Simulation summary

formula & symmetry & system & functional & remark & result \\
\hline
ScZrRu$_2$ & Fm$\bar{3}$m & - & r2SCAN & metallic, and in good metals electrons carry most of the heat & electronic thermal conductivity by Wiedemann Franz at 300 K 170 W/(m K); bulk over shear modulus 2.14; longitudinal sound speed 5.86 km/s; transverse sound speed 3.14 km/s; mean sound speed 3.51 km/s; Debye temperature 408 K; minimum lattice thermal conductivity 1.0 W/(m K) \\
K$_4$CoO$_4$ & P4$_2$/nmc & T = 300 K & r²SCAN+U & - & frequency below which heat is carried (50%) 42 cm-1; frequency below which heat is carried (90%) 136 cm-1 \\